First-principles data

* Ti2MnNiRh2Al2 in P-4m2, #115: DFT-r2SCAN second-order elastic constant C11 344 GPa, second-order elastic constant C12 112 GPa, second-order elastic constant C13 147 GPa, second-order elastic constant C33 299 GPa, second-order elastic constant C44 116 GPa, second-order elastic constant C66 82.5 GPa